DFT results

GeSi2O6 [C2] by r2SCAN meta-GGA => ion-clamped dielectric constant (r²SCAN) 2.54
NbSr2Na3Se6 [C2/m] by r²SCAN+rVV10 => Vzz at the Sr nucleus 1.38 ×10²¹ V/m², ηQ(Sr) 0.12, magnitude of e²qQ/h at the Sr site 10.1 MHz, highest ν_NQR(Sr) 1.69 MHz, Vzz at the Nb nucleus -3.30 ×10²¹ V/m², ηQ(Nb) 0.44